- Zn5NiSe8 (space group F-43m): PBEsol+DMFT electronic specific heat coefficient Cel/T 32.23 mJ/(mol K²)
- FeNb2S6 (space group Cc): PBEsol+DMFT electronic specific heat coefficient Cel/T 28.485 mJ/(mol K²)
- FeBi2 (space group I4/mcm): a learned potential, harmonic, at constant volume, without any electrons' part, on a structure that the potential relaxed and DFT didn't constant-volume heat capacity CV at 298 K (MLIP, harmonic approximation) 73.8 J/(mol K)
- ZrNbRu2 (space group Fm-3m): PBEsol+DMFT electronic specific heat coefficient Cel/T 8.752 mJ/(mol K²)
- Ti4TaMo (space group C2/m): DFT-r2SCAN E above hull 46 meV atom⁻¹, cohesive energy 5.41 eV per atom, density of states at the Fermi energy 1.19 per eV per atom, unenhanced Sommerfeld coefficient γ 16.80 mJ/(mol K²), ρ 7.69 g/cm^3, DFT+SOC formation energy -0.022 eV per atom
- Heusler MgNi2Sn: DFT-r2SCAN E above hull 14 meV atom⁻¹, cohesive energy 3.80 eV per atom, density of states at the Fermi energy 0.48 per eV per atom, unenhanced Sommerfeld coefficient γ 4.52 mJ/(mol K²), ρ 7.58 g/cm^3, DFT+SOC formation energy -0.231 eV per atom
- Co2Hf3Ge4 (space group C2/m), (010) surface plane, t_film = 4.0 Å: PBEsol+DMFT electronic specific heat coefficient Cel/T 22.734 mJ/(mol K²)
- CePuH4 (space group P4/mmm): DFT-r2SCAN E above hull 3 meV atom⁻¹, cohesive energy 3.41 eV per atom, density of states at the Fermi energy 0.18 per eV per atom, unenhanced Sommerfeld coefficient γ 2.46 mJ/(mol K²), ρ 8.02 g/cm^3
- Zr2TiAu (space group P4_2/mmc): DFT-r2SCAN E above hull 44 meV atom⁻¹, cohesive energy 5.21 eV per atom, density of states at the Fermi energy 0.78 per eV per atom, unenhanced Sommerfeld coefficient γ 7.32 mJ/(mol K²), ρ 9.07 g/cm^3, DFT+SOC formation energy -0.366 eV per atom
- RbO3Br (space group R3m): DFT-PBEsol wavenumber of the lowest-lying optical phonon at the Brillouin zone centre (negative if imaginary) 74.79 cm-1, average linear CTE at 300 K 52.55 ppm/°C, basal-plane linear expansion coefficient α⊥ at 300 K 57.36 ppm/°C, CTE ∥ c at 300 K 42.94 ppm/°C, mean Gruneisen parameter ⟨γ⟩ (300 K) 1.576, isobaric heat capacity at 300 K 109.50 J/(mol K)
- Mn2Pd4AlSn (space group R-3m): DFT-r2SCAN E above hull 9 meV atom⁻¹, cohesive energy 4.34 eV per atom, density of states at the Fermi energy 0.33 per eV per atom, unenhanced Sommerfeld coefficient γ 6.32 mJ/(mol K²), ρ 9.16 g/cm^3, DFT+SOC formation energy -0.619 eV per atom
- CsScMo2O8 (space group P-3m1): PBEsol, harmonic PBEsol first phonon gap edge ratio (upper/lower, 1 if gapless) 1.36, zero-point vibrational energy calculated with PBEsol 64.8 meV atom⁻¹, vibrational entropy at 298 K (PBEsol) 319 J/(mol K)
- Ta4NbW5 (space group P4/mmm): DFT-r2SCAN E above hull 16 meV atom⁻¹, cohesive energy 7.89 eV per atom, density of states at the Fermi energy 0.74 per eV per atom, unenhanced Sommerfeld coefficient γ 17.5 mJ/(mol K²), ρ 17.15 g/cm^3, DFT+SOC formation energy -0.082 eV per atom
- V3B4 (space group Immm), (010) surface, 7.5 Å film: PBEsol+DMFT electronic specific heat coefficient Cel/T 20.510 mJ/(mol K²)
- VCo2Ni (space group R-3m): DFT-r2SCAN vibrational entropy at 50 K 3.2 J/(mol K), vibrational entropy at 100 K 22.0 J/(mol K), vibrational entropy at 200 K 67.2 J/(mol K), vibrational entropy at 298 K 101.6 J/(mol K), vibrational entropy at 600 K 167.6 J/(mol K), vibrational entropy at 1000 K 218.0 J/(mol K)
- Co (space group P6/mmm), (0001) surface, 6.4 Å film: PBEsol+DMFT electronic specific heat coefficient Cel/T 20.14 mJ/(mol K²)
- Li3Ag2NpS6 (space group C2/m): DFT-r2SCAN E above hull 84 meV atom⁻¹, cohesive energy 3.71 eV per atom, density of states at the Fermi energy 0.24 per eV per atom, unenhanced Sommerfeld coefficient γ 6.8 mJ/(mol K²), ρ 4.96 g/cm^3, DFT+SOC formation energy -1.012 eV per atom
- TaW2Mo5 (space group I4/mmm): DFT-r2SCAN E above hull 6 meV atom⁻¹, cohesive energy 6.58 eV per atom, density of states at the Fermi energy 0.48 per eV per atom, unenhanced Sommerfeld coefficient γ 8.96 mJ/(mol K²), ρ 13.38 g/cm^3, DFT+SOC formation energy -0.069 eV per atom
- LiTiO(AsO4) (space group Pnma): DFT-r2SCAN vibrational entropy at 50 K 7.2 J/(mol K), vibrational entropy at 100 K 31.2 J/(mol K), vibrational entropy at 200 K 89.6 J/(mol K), vibrational entropy at 298 K 140.8 J/(mol K), vibrational entropy at 600 K 256.0 J/(mol K), vibrational entropy at 1000 K 351.2 J/(mol K)
- L10 CoNi, P4/mmm starting geometry: PBEsol+DMFT electronic specific heat coefficient Cel/T 40.32 mJ/(mol K²)
- La10Ge3P3 (space group P-62m): DFT-r2SCAN E above hull 99 meV atom⁻¹, cohesive energy 4.84 eV per atom, density of states at the Fermi energy 0.98 per eV per atom, unenhanced Sommerfeld coefficient γ 36.8 mJ/(mol K²), ρ 6.11 g/cm^3
- V2Ni8Ir (space group C2/m): DFT-r2SCAN E above hull 107 meV atom⁻¹, cohesive energy 4.98 eV per atom, density of states at the Fermi energy 0.88 per eV per atom, unenhanced Sommerfeld coefficient γ 23.0 mJ/(mol K²), ρ 10.29 g/cm^3, DFT+SOC formation energy -0.100 eV per atom
- Sn2Se2S (space group Immm): r2SCAN+rVV10 E above hull 90 meV atom⁻¹, cohesive energy 3.47 eV per atom, density of states at the Fermi energy 0.34 per eV per atom, unenhanced Sommerfeld coefficient γ 4.00 mJ/(mol K²), ρ 5.56 g/cm^3, DFT+SOC formation energy -0.384 eV per atom
- Ho5NiPb3 (space group P6_3/mcm): DFT-r2SCAN (remark: 4f levels left out) E above hull 13 meV atom⁻¹, density of states at the Fermi energy 0.73 per eV per atom, unenhanced Sommerfeld coefficient γ 15.48 mJ/(mol K²), ρ 10.57 g/cm^3, DFT+SOC formation energy -0.669 eV per atom
- MnFeSi2 (space group P2_1): PBEsol+DMFT electronic specific heat coefficient Cel/T 17.208 mJ/(mol K²)
- ScZn11Ga (space group C2/m): DFT-r2SCAN E above hull 26 meV atom⁻¹, cohesive energy 1.91 eV per atom, density of states at the Fermi energy 0.23 per eV per atom, unenhanced Sommerfeld coefficient γ 6.9 mJ/(mol K²), ρ 7.15 g/cm^3
- PaPuZr2N4 (space group P2/m): DFT-r2SCAN E above hull 19 meV atom⁻¹, cohesive energy 6.86 eV per atom, density of states at the Fermi energy 0.52 per eV per atom, unenhanced Sommerfeld coefficient γ 9.84 mJ/(mol K²), ρ 11 g/cm^3, DFT+SOC formation energy -1.845 eV per atom
- Ti3Si (space group I-4): DFT-r2SCAN E above hull 23 meV atom⁻¹, cohesive energy 5.19 eV per atom, density of states at the Fermi energy 0.90 per eV per atom, unenhanced Sommerfeld coefficient γ 8.44 mJ/(mol K²), ρ 4.38 g/cm^3
- Sb4As3 (space group R-3m): r2SCAN+rVV10 E above hull 18 meV atom⁻¹, cohesive energy 2.90 eV per atom, density of states at the Fermi energy 0.11 per eV per atom, unenhanced Sommerfeld coefficient γ 1.82 mJ/(mol K²), ρ 6.33 g/cm^3, DFT+SOC formation energy 0.011 eV per atom
- amorphous Mo79Ge21: DFT-r2SCAN (remark: a learned potential made the glass; some cells are partly ordered) DOS at EF 0.68 per eV per atom, Sommerfeld constant from the bare density of states 1.9 ×10⁻⁴ k_B/K per atom
- K3CdNp2O9 (space group P-3m1): DFT-r2SCAN E above hull 55 meV atom⁻¹, cohesive energy 4.99 eV per atom, density of states at the Fermi energy 0.74 per eV per atom, unenhanced Sommerfeld coefficient γ 26.4 mJ/(mol K²), ρ 6.15 g/cm^3, DFT+SOC formation energy -2.502 eV per atom
- MnNb (space group Pm-3m): DFT (LDA) average linear CTE at 300 K 6.024 ppm/°C, mean Gruneisen parameter ⟨γ⟩ (300 K) 1.657, isobaric heat capacity at 300 K 46.58 J/(mol K), standard entropy at 298.15 K 53.78 J/(mol K)